{"formula": "foordite (Nb₂SnO₆)", "case": "element: Sn", "xc": "r2SCAN, harmonic", "root-mean-square displacement of Sn along one axis at 298 K by r2SCAN [Å]": 0.098}